First-principles data

compound & symmetry & functional & result \\
\hline
TiTlLi$_3$Se$_4$ & P$\bar{4}$3m & r2SCAN+rVV10 & energy above hull 67 meV/atom; cohesive energy 3.71 eV/atom; density 3.88 g/cm³; formation energy with spin-orbit coupling -1.143 eV/atom \\
Al$_2$BaS$_4$ & I422 & r2SCAN+rVV10 & energy above hull 13 meV/atom; cohesive energy 4.87 eV/atom; density 3.01 g/cm³ \\